Simulation summary

Crystal; Space group; Case; lab value; Functional; Result
zinc-blende cadmium selenide; -; -; CdSe (P63mc): bulk modulus = 53 GPa; PBE; bulk modulus 45 GPa
KCuSbCl₆; #1; -; -; r²SCAN+rVV10; sizes of spin moments (with spin-orbit coupling, Cu) 0.58 μB
La₃NbO₇; #20; point defect Sr_La (6-fold site), 8.33% Sr; -; revPBE0; "calculated gap between filled and empty levels 0.000 eV; net spin moment of the cell 1 μB; largest spin moment on one atom 0.283 μB"
TaS (tantalum monosulfide); #109; -; -; HSE06; "density of states within about 0.2 eV of the Fermi level 0.408 states/eV per atom; mean Fermi velocity 5.967 10⁵ m/s"